Compound; Symmetry; Theory; Result
tetragonal Pb2HfSnO6; P4/mmm; DFT (PBEsol); "unit cell volume (10 atoms) 137.0 Å³; volume per atom 13.70 Å³"
HfNbB4; P6/mmm; DFT-LDA; conventional cell volume (6 atoms) 55.19 Å³